DFT results

compound & symmetry & method & result \\
\hline
PbAc₂NiO₆ & C2/m, no. 12 & r2SCAN+U shifted to the HSE06 gap & zero-frequency electronic refractive index 2.20; ε∞ 4.85; refractive index n (λ = 589 nm) 2.29; optical birefringence (λ → ∞) 0.046; birefringence value (Δn) at λ = 589 nm 0.050; threshold energy for direct absorption of 1 per micrometer 3.34 eV \\
GaAsO₄ & I4₁md, no. 109 & r2SCAN shifted to the HSE06 gap & zero-frequency electronic refractive index 1.99; ε∞ 3.98; refractive index n (λ = 589 nm) 2.04; optical birefringence (λ → ∞) 0.058; birefringence value (Δn) at λ = 589 nm 0.041; threshold energy for direct absorption of 1 per micrometer 2.98 eV \\
cubic Na₃Sb & - & r2SCAN+rVV10 shifted to the HSE06 gap & zero-frequency electronic refractive index 2.92; ε∞ 8.53; refractive index n (λ = 589 nm) 3.79; threshold energy for direct absorption of 1 per micrometer 1.20 eV; theoretical onset–gap separation (E_onset − E_gap) 0.05 eV; threshold energy for direct absorption of 10 per micrometer 2.17 eV \\
CsLiPuSe₃ & Cmcm, no. 63 & r2SCAN+rVV10 shifted to the HSE06 gap & zero-frequency electronic refractive index 2.56; ε∞ 6.53; refractive index n (λ = 589 nm) 2.41; optical birefringence (λ → ∞) 0.505; birefringence value (Δn) at λ = 589 nm 0.311; threshold energy for direct absorption of 1 per micrometer 1.63 eV \\
Sr3Fe2O5Cl2 & I4/mmm & r2SCAN+U shifted to the HSE06 gap & zero-frequency electronic refractive index 1.98; ε∞ 3.93; refractive index n (λ = 589 nm) 2.04; optical birefringence (λ → ∞) 0.045; birefringence value (Δn) at λ = 589 nm 0.063; Abbe number Vd 21 \\
K6BaI8 & Fm-3m & r2SCAN+rVV10 shifted to the HSE06 gap & zero-frequency electronic refractive index 1.74; ε∞ 3.02; refractive index n (λ = 589 nm) 1.78; Abbe number Vd 26; threshold energy for direct absorption of 1 per micrometer 5.12 eV; theoretical onset–gap separation (E_onset − E_gap) 0.01 eV \\
KCdRhF6 & Imma & r2SCAN shifted to the HSE06 gap & zero-frequency electronic refractive index 1.55; ε∞ 2.41; refractive index n (λ = 589 nm) 1.58; optical birefringence (λ → ∞) 0.065; birefringence value (Δn) at λ = 589 nm 0.095; Abbe number Vd 26 \\
CaTcCl6 & C2/m & r2SCAN+rVV10 shifted to the HSE06 gap & zero-frequency electronic refractive index 1.85; ε∞ 3.44; refractive index n (λ = 589 nm) 1.92; optical birefringence (λ → ∞) 0.070; birefringence value (Δn) at λ = 589 nm 0.074; Abbe number Vd 15 \\
Sr₂CuNSe & P4/mmm, no. 123 & r2SCAN shifted to the HSE06 gap & zero-frequency electronic refractive index 2.52; ε∞ 6.34; refractive index n (λ = 589 nm) 2.76; optical birefringence (λ → ∞) 0.275; birefringence value (Δn) at λ = 589 nm 0.442; threshold energy for direct absorption of 1 per micrometer 1.66 eV \\
Mn(BF₄)₂ & C2/m, no. 12 & r2SCAN+U+rVV10 shifted to the HSE06 gap & zero-frequency electronic refractive index 1.40; ε∞ 1.95; refractive index n (λ = 589 nm) 1.40; optical birefringence (λ → ∞) 0.029; birefringence value (Δn) at λ = 589 nm 0.030; Abbe number Vd 130 \\
Mg₃V₂O₈ & Cmce, no. 64 & r2SCAN shifted to the HSE06 gap & zero-frequency electronic refractive index 1.98; ε∞ 3.93; refractive index n (λ = 589 nm) 2.03; optical birefringence (λ → ∞) 0.046; birefringence value (Δn) at λ = 589 nm 0.049; Abbe number Vd 27 \\
KPbScCl6 & P-31c & r2SCAN shifted to the HSE06 gap with spin–orbit coupling & zero-frequency electronic refractive index 1.80; ε∞ 3.24; refractive index n (λ = 589 nm) 1.85; optical birefringence (λ → ∞) 0.073; birefringence value (Δn) at λ = 589 nm 0.086; Abbe number Vd 24 \\
CuCoPu₂O₈ & Cmmm, no. 65 & r2SCAN+U shifted to the HSE06 gap & zero-frequency electronic refractive index 2.86; ε∞ 8.18; optical birefringence (λ → ∞) 0.786; birefringence value (Δn) at λ = 589 nm 0.741; threshold energy for direct absorption of 1 per micrometer 1.91 eV; theoretical onset–gap separation (E_onset − E_gap) 0.09 eV \\
PbSnS₂ & Pmc2₁, no. 26 & r2SCAN+rVV10 shifted to the HSE06 gap & zero-frequency electronic refractive index 3.41; ε∞ 11.6; refractive index n (λ = 589 nm) 4.30; optical birefringence (λ → ∞) 0.212; birefringence value (Δn) at λ = 589 nm 0.350; threshold energy for direct absorption of 1 per micrometer 1.67 eV \\
Rb2PmDySe4 & P2/m & r2SCAN+rVV10 shifted to the HSE06 gap & zero-frequency electronic refractive index 2.28; ε∞ 5.19; refractive index n (λ = 589 nm) 2.43; optical birefringence (λ → ∞) 0.117; birefringence value (Δn) at λ = 589 nm 0.165; threshold energy for direct absorption of 1 per micrometer 3.28 eV \\
VHSeS & R3m, no. 160 & r2SCAN+rVV10 shifted to the HSE06 gap & zero-frequency electronic refractive index 3.52; ε∞ 12.4; refractive index n (λ = 589 nm) 4.18; optical birefringence (λ → ∞) 0.542; birefringence value (Δn) at λ = 589 nm 0.892; threshold energy for direct absorption of 1 per micrometer 2.41 eV \\